wurtsalt ZrZnN₂ was studied in DFT-r2SCAN, where its Raman shift of the strongest line equals 478 1/cm, its area percentage of the strongest Raman peak equals 46, its differential Raman cross section per unit volume of the strongest line equals 570 ×10⁻⁹ per cm per sr, its sum of the scattering efficiencies of all Raman lines equals 1300 ×10⁻⁹ per cm per sr and its average electronic dielectric constant equals 7.95.
Within DFT-r2SCAN, a neutral missing P atom in Y₃PO₃ in P-1 (28-site supercell, all Δμ = 0 relative to the elemental phases) is found to have an E_form of 4.4 eV.
Within DFT-r2SCAN, Ca3Ga2Ge2 in C2/m is found to have a Ca-3d N(E_F) per eV per Ca atom of 0.25, a Ga-4s N(E_F) per eV per Ga atom of 0.015, a Ga-4p N(E_F) per eV per Ga atom of 0.30, a Ge-4s N(E_F) per eV per Ge atom of 0.019 and a Ge-4p N(E_F) per eV per Ge atom of 0.26.
bilayer CaHCl was studied in r2SCAN+rVV10, where its work of separation equals 0.403 J/m^2, its tangential stiffness equals 72.1 GPa/nm and its interlayer gap between outermost atomic planes equals 2.17 Å.
Neutral Sn on the vanadium site in Sn₂NiFeV₂ in I-42d (24-site supercell, all Δμ = 0 relative to the elemental phases) was studied in DFT-PBEsol, where its E_form equals 1.0 eV.
Bi₂OS₂ in P4/nmm ((110) in-plane biaxial strain of +3%) was studied in HSE06+D3 (remark: without LO-TO splitting), where its highest-frequency Γ mode without LO–TO splitting equals 484 1/cm.
Within DFT-r2SCAN, Pt₆TaTi in P4/mmm is found to have a DOS at the Fermi level (SOC included) of 0.77 per eV per atom and an E_coh (SOC) of 6.13 eV per atom.
Within DFT-r2SCAN, Sn₃Zn₃Cu₆Se₄S₈ in Cm is found to have a VB1–VB2 splitting of 0.00 eV.